## body-centered cubic Rb
r²SCAN results
cell volume V: 189.6 Å³
number of atoms in the cell: 2
volume per atom: 94.78 Å³

## ordered Al0.6Ga0.4As0.6Sb0.4 (R3m, #160)
SevenNet-l3i5 (machine-learned potential) results
unit cell volume (hexagonal axes): 783.8 Å³
number of atoms in the cell: 30
volume per atom: 26.13 Å³

## Al2PdRu (Fm-3m, #225)
GGA-PBEsol results
unit-cell volume: 215.2 Å³
number of formula units Z: 4
volume per atom: 13.45 Å³

## trigonal Te (P3121)
GGA-PBE results
unit cell volume: 105.3 Å³
number of atoms in the cell: 3

## Si2TaZr (Amm2, #38)
GGA-PBE results
unit-cell volume: 135.4 Å³
number of formula units Z: 2

## AlAu2B4SiV8 (Imm2, #44)
GGA-PBEsol results
conventional cell volume: 390.6 Å³
number of formula units Z: 2

## Sb16Se21S3 (P-1)
HSE06+D3 results
unit cell volume: 2027 Å³
number of formula units Z: 2

## AgGe2SbTe4 (R-3m)
r²SCAN results
conventional cell volume (hexagonal axes, 24 atoms): 666.2 Å³
volume per atom: 27.76 Å³

## SnSiGe2 (Fmm2)
GFN1-xTB (tight binding) results
cell volume V: 427.1 Å³
number of formula units Z: 4
volume per atom: 26.69 Å³

## Ni2VSb (Cmcm)
r²SCAN results
unit cell volume (Z = 4): 257.4 Å³
volume per atom: 16.09 Å³

## Cd2SiTe4 (I-42m, #121)
r²SCAN+rVV10 results
conventional cell volume (14 atoms): 474.7 Å³

## BC2Ca3La6Sn3 (C2/m, #12)
r²SCAN results
unit-cell volume (30 atoms): 837.2 Å³